[r²SCAN+rVV10] ClCs2F4O2Ta in Cmc2_1: energy gain upon hole self-trapping = 1.47 eV, ε_STH − ε_VBM = 3.00 eV
[r2SCAN meta-GGA] Sr3Al(BO3)3 in R-3: energy gain upon hole self-trapping = 0.89 eV, ε_STH − ε_VBM = 2.21 eV